Simulation summary

compound	space group	system	method	result	measured
Cu₃Au₄Ga₂	C2/m	-	r2SCAN	unscreened Drude ħω_p 7.74 eV; lowest principal unscreened plasma frequency 7.03 eV; plasmonic figure of merit −ε′/ε″ at 633 nm 1.3; fraction of incident sunlight absorbed by an opaque specimen 23 %; fraction of daylight transmitted by a 10-nm-thick film 37 %; hyperbolic bandwidth 0.00 eV	-
HgZnSe₂	P4̄m2	n-type conduction	HSE06 + spin-orbit coupling	largest ratio of power factor to scattering time at 300 K 1.1 ×10¹⁰ W/(m K² s); largest ratio of power factor to scattering time at 600 K 2.9 ×10¹⁰ W/(m K² s); largest ratio of power factor to scattering time at 900 K 5.3 ×10¹⁰ W/(m K² s)	-
BiSbSe2S2	Cmc21	-	r2SCAN+rVV10	interlayer slip barrier per unit area 2.12 meV Å⁻²; interlayer slip barrier (harder-to-shear interface if there are two) 2.12 meV Å⁻²	-
Y₆Sn₂AsTe₃	C2/m	-	r2SCAN+rVV10	plasma frequency 2.92 eV; Fermi-surface rms average of vF 6.60 ×10⁵ m/s; ρ0λ product 39.0 ×10⁻¹⁶ Ω m²; smallest intraband plasma frequency 2.68 eV; ωp,max 3.09 eV; resistivity × MFP along the best axis 33.9 ×10⁻¹⁶ Ω m²	-
BaScLiSSe₂	Cmcm	-	r2SCAN+D3(BJ)-ATM	V/N 23.1 Å3/atom	-
BiSb₃SeTe₅	-	freestanding sheet, +4% in-plane uniaxial strain perpendicular to the shortest lattice vector	rSCAN	CBM effective mass 0.12 m_0	-
perovskite KZnF3	Pm-3m	-	r2SCAN	distance to the convex hull 0.0 meV atom⁻¹; cohesive energy per atom 3.83 eV per atom; calculated density 4.05 g/cm^3	density 4.024 g/cm³ (cubic perovskite, 295 K, X-ray density)
Ba₈MgAg₂	Cm	-	r2SCAN	shortest Ba–Ag bond length 3.45 Å; shortest Ba–Mg bond length 3.86 Å	-
YMnS₃	Pnma	-	r2SCAN	electric field gradient (EFG) Vzz at yttrium nuclei -5.08 ×10²¹ V/m²; ηQ(Y) 0.13; electric field gradient (EFG) Vzz at manganese nuclei 2.02 ×10²¹ V/m²; ηQ(Mn) 0.27; magnitude of e²qQ/h at the Mn site 16.1 MHz; highest-frequency Mn NQR line 4.76 MHz	-
Pt₃Ni₄Cu	I4/mmm	-	HSE06	calculated band gap 0.00 eV	-
BiMgTi(PO4)3	R3c	-	r2SCAN shifted to the HSE06 gap	long-wavelength refractive index 1.89; high-frequency dielectric constant 3.56; index of refraction at 589 nm 1.95; birefringence Δn at long wavelengths 0.008; birefringence (λ = 589 nm) 0.020; νd 16	-
Bi₂AlCrO₆	R3	-	r2SCAN+U	Bi phonon band center 100 cm⁻¹; Al phonon band center 392 cm⁻¹; Cr phonon band center 321 cm⁻¹; O phonon band center 416 cm⁻¹	-